| Compound | Symmetry | Theory | Energy relative to the I-4m2 ordering [meV per atom] |
|---|---|---|---|
| MgCd2Hg2Se5 (magnesium cadmium mercury selenide) | Imm2, no. 44 | r2SCAN meta-GGA | 0.742 |